Computed values

1. CrTiBr5 (Immm, orthorhombic): r2SCAN theoretical density 3.924 g/cm³, ⟨d_NN⟩ 2.522 Å, cell length a 4.964 Å, cell length b 8.390 Å, unit-cell edge length c 10.15 Å, average distance from the Br site to its first coordination shell 2.530 Å
2. NiPtCuAl5 (P4mm, tetragonal): r2SCAN theoretical density 6.784 g/cm³, ⟨d_NN⟩ 2.590 Å, cell length a 2.843 Å, unit-cell edge length c 13.69 Å, ⟨d⟩ from the Ni site to its 8 NNs 2.467 Å
3. Mn2Au3 (I4/mmm): r2SCAN theoretical density 13.97 g/cm³, cohesive energy (E_coh) 3.67 eV atom⁻¹, electronic density of states at the Fermi level N(E_F) 0.268 per eV per atom
4. β-NaFeO2-type MgSiN2: r2SCAN theoretical density 3.15 g/cm³, E_hull (compound itself excluded from the hull) -183 meV atom⁻¹, cohesive energy (E_coh) 5.36 eV atom⁻¹ [lab value: density 3.12 g/cm³ (X-ray density, X-ray powder diffraction)]
5. NaAg8Al4 (I4/mmm, tetragonal): r2SCAN theoretical density 7.21 g/cm³, E_hull (compound itself excluded from the hull) -12 meV atom⁻¹, cohesive energy (E_coh) 3.04 eV atom⁻¹, electronic density of states at the Fermi level N(E_F) 0.22 per eV per atom
6. Nb5Ni4P4 (I4/m, tetragonal): r2SCAN theoretical density 7.90 g/cm³, E_hull (compound itself excluded from the hull) -49 meV atom⁻¹, cohesive energy (E_coh) 5.87 eV atom⁻¹, electronic density of states at the Fermi level N(E_F) 0.41 per eV per atom
7. TiZn2Sn (P4/mmm, tetragonal): r2SCAN theoretical density 7.458 g/cm³, ⟨d_NN⟩ 2.845 Å, cell length a 4.024 Å, unit-cell edge length c 4.089 Å, ⟨d⟩ from the Zn site to its 12 NNs 2.861 Å
8. UAu2Ge2 (I4/mmm, tetragonal): PBEsol (remark: not the ground state) theoretical density 13.51 g/cm³, ⟨d_NN⟩ 2.635 Å, cell length a 4.171 Å, unit-cell edge length c 10.98 Å, ⟨d⟩ from the Au site to its 4 NNs 2.597 Å
9. MgGe (P4/mmm, tetragonal): r2SCAN theoretical density 4.29 g/cm³, E_hull (compound itself excluded from the hull) 219 meV atom⁻¹, cohesive energy (E_coh) 2.84 eV atom⁻¹, electronic density of states at the Fermi level N(E_F) 0.34 per eV per atom
10. half-Heusler ThRhSb: r2SCAN theoretical density 10.07 g/cm³, E_hull (compound itself excluded from the hull) -118 meV atom⁻¹, cohesive energy (E_coh) 5.82 eV atom⁻¹
11. YbPo (Fm-3m, cubic): r2SCAN theoretical density 9.40 g/cm³, E_hull (compound itself excluded from the hull) -334 meV atom⁻¹, cohesive energy (E_coh) 3.60 eV atom⁻¹
12. Co3Ta2S8 (Pbam, orthorhombic): r2SCAN theoretical density 5.40 g/cm³
13. rock-salt LiBr: r2SCAN theoretical density 3.51 g/cm³, E_hull (compound itself excluded from the hull) 7 meV atom⁻¹, cohesive energy (E_coh) 3.19 eV atom⁻¹ [lab value: density 3.464 g/cm³ (298 K, given as specific gravity), cohesive energy 149 kcal/mol]
14. Cu2SiSeS2 (Imm2, orthorhombic): r2SCAN+rVV10 theoretical density 4.51 g/cm³, E_hull (compound itself excluded from the hull) 3 meV atom⁻¹, cohesive energy (E_coh) 4.15 eV atom⁻¹
15. PbS2 (P21/c, monoclinic): r2SCAN+rVV10 theoretical density 5.873 g/cm³, ⟨d_NN⟩ 2.394 Å, cell length a 7.263 Å, cell length b 19.45 Å, unit-cell edge length c 9.010 Å, conventional unit-cell parameter β 105.4 deg
16. Ca3WO6 (P21/c): r2SCAN theoretical density 5.18 g/cm³, E_hull (compound itself excluded from the hull) 9 meV atom⁻¹, cohesive energy (E_coh) 6.18 eV atom⁻¹
17. RhGe (P21/c, monoclinic): r2SCAN theoretical density 9.66 g/cm³, E_hull (compound itself excluded from the hull) 101 meV atom⁻¹, cohesive energy (E_coh) 5.12 eV atom⁻¹, electronic density of states at the Fermi level N(E_F) 0.20 per eV per atom [lab value: RhGe (Pnma): density 9.8 g/cm³]
18. amorphous Zn39Ga31In25Al5 oxide: r2SCAN+rVV10 (remark: a learned potential made the glass) density (d) 5.608 g/cm³, Young's modulus E 94.466 GPa, average coordination number of the cations 4.590, average distance between bonded atoms 1.994 Å, formation energy -1.843 eV atom⁻¹
19. YTa3O9 (P21/m, monoclinic): r2SCAN theoretical density 8.01 g/cm³, E_hull (compound itself excluded from the hull) 1 meV atom⁻¹, cohesive energy (E_coh) 7.43 eV atom⁻¹
20. Sc2TiO5 (Cmc21): r2SCAN+rVV10 theoretical density 3.65 g/cm³, E_hull (compound itself excluded from the hull) 6 meV atom⁻¹, cohesive energy (E_coh) 7.16 eV atom⁻¹
21. BaNiC (P-3m1, trigonal): r2SCAN theoretical density 5.58 g/cm³, E_hull (compound itself excluded from the hull) 32 meV atom⁻¹, cohesive energy (E_coh) 4.86 eV atom⁻¹, electronic density of states at the Fermi level N(E_F) 0.56 per eV per atom
22. NiV2S5 (Cmcm, orthorhombic): r2SCAN+rVV10 theoretical density 3.80 g/cm³
23. Zr3NbC4 (Pm-3m, cubic): r2SCAN theoretical density 6.85 g/cm³, E_hull (compound itself excluded from the hull) 17 meV atom⁻¹, cohesive energy (E_coh) 7.66 eV atom⁻¹, electronic density of states at the Fermi level N(E_F) 0.22 per eV per atom
24. ZrVFe4 (F-43m, cubic): r2SCAN theoretical density 7.30 g/cm³